Computed values

| Crystal | Symmetry | Functional | Result |
|---|---|---|---|
| Zr2Hf2C3N | R-3m | SCAN+rVV10 | unit cell volume (hexagonal axes) 297.9 Å³; number of atoms in the cell 24 |
| O3-NaTiO<sub>2</sub> | - | MACE-MPA-0 (machine-learned potential) | unit cell volume (hexagonal axes, Z = 3) 131.3 Å³; volume per atom 10.94 Å³ |
| GeSi<sub>3</sub> | I-42d | DFT-r2SCAN | unit cell volume 331.6 Å³; number of formula units Z 4; volume per atom 20.72 Å³ |
| Mg<sub>8</sub>ZnN<sub>6</sub> | P6<sub>3</sub>/mcm | DFT-r2SCAN | unit cell volume (Z = 2) 372.0 Å³ |
| InScO<sub>3</sub> | R3m | DFT-PBEsol | unit cell volume (hexagonal axes, Z = 3) 191.9 Å³; volume per atom 12.79 Å³ |
| MoP<sub>2</sub> | Cmc2<sub>1</sub> | vdW-DF3-opt1 | unit cell volume 176.3 Å³; number of atoms in the cell 12; volume per atom 14.70 Å³ |
| LaInHgTe<sub>3</sub> | Cmcm | DFT-HSE06 | unit cell volume (24 atoms) 838.8 Å³ |
| CsK2TbCl6 | R3 | DFT-PBEsol | unit cell volume (hexagonal axes) 1009 Å³; number of atoms in the cell 30 |
| Pb4Ge7C5 | Pm | DFT-r2SCAN | unit cell volume (Z = 1) 318.6 Å³; volume per atom 19.91 Å³ |
| TiVH<sub>3</sub> | P4/nmm | DFT-r2SCAN | unit cell volume 73.60 Å³; number of atoms in the cell 10; volume per atom 7.360 Å³ |
| YZr<sub>3</sub>N | Pm-3m | DFT-r2SCAN | unit cell volume 100.1 Å³; number of atoms in the cell 5 |
| Sr<sub>4</sub>Co<sub>5</sub>Pd<sub>3</sub>Sn<sub>2</sub>Ge<sub>6</sub> | Fmm2 | MACE-MPA-0 (machine-learned potential) | unit cell volume (Z = 4) 1534 Å³ |